Within PET-OMat-S (machine-learned potential), In$_{4}$SbAs$_{3}$Ge$_{4}$S$_{4}$ (space group R3m) is found to have a lowest ω$_{opt}$(Γ) (< 0 if imaginary) of -64.63 1/cm.
Within PET-OMat-S+D3(BJ) (machine-learned potential), GaZn$_{2}$AgSe$_{4}$ (space group I$\bar{4}$2m) (ε_[110] = -2.4%, uniaxial) is found to have a lowest ω$_{opt}$(Γ) (< 0 if imaginary) of 32.59 1/cm.
Ga$_{2}$TeSe (space group R3m) was studied in rev-vdW-DF2, where its lowest ω$_{opt}$(Γ) (< 0 if imaginary) equals 49.06 1/cm.
Hf2ZrCN2 (space group P3m1) (-1.5% uniaxial strain along [11-20]) was studied in SevenNet-l3i5 (machine-learned potential), where its lowest ω$_{opt}$(Γ) (< 0 if imaginary) equals 87.34 1/cm.
Within r²SCAN+rVV10, MoSnS$_{4}$ (space group Cm) (+4.5% (100) biaxial strain) (remark: doubtful: this method may have relaxed the cell to another structure than the given one) is found to have a lowest ω$_{opt}$(Γ) (< 0 if imaginary) of 69.47 1/cm.
Within DFT-LDA, ZnAgLiSiSe$_{4}$ (space group I$\bar{4}$) is found to have a lowest ω$_{opt}$(Γ) (< 0 if imaginary) of 41.25 1/cm.
Within GGA-PBEsol, Ge$_{3}$Si$_{3}$C$_{2}$ (space group R3m) is found to have a lowest ω$_{opt}$(Γ) (< 0 if imaginary) of 60.26 1/cm.
Al$_{3}$InAs$_{2}$Sb$_{2}$ (space group R3m) was studied in HSE06 hybrid DFT, where its lowest ω$_{opt}$(Γ) (< 0 if imaginary) equals 43.06 1/cm.
NbCaB$_{4}$ (space group P6/mmm) was studied in GGA-PBEsol, where its lowest ω$_{opt}$(Γ) (< 0 if imaginary) equals 209.8 1/cm, its phonon contribution to the basal-plane electrical resistivity at 300 K equals 14.55 μΩ-cm, its phonon contribution to the c-axis resistivity at 300 K equals 31.97 μΩ-cm, its e-ph coupling constant equals 0.392 and its electron mean free path at 300 K equals 8.244 nm.
TiMo4AlC2 (space group P-6m2) was studied in MACE-MPA-0 (machine-learned potential), where its lowest ω$_{opt}$(Γ) (< 0 if imaginary) equals 28.09 1/cm.
Bi$_{4}$O$_{4}$TeS (space group Cmmm) was studied in SevenNet-0 (machine-learned potential), where its lowest ω$_{opt}$(Γ) (< 0 if imaginary) equals -75.84 1/cm.
Within r²SCAN+D3(BJ), YLiTe$_{2}$ (space group R3m) is found to have a lowest ω$_{opt}$(Γ) (< 0 if imaginary) of 23.80 1/cm.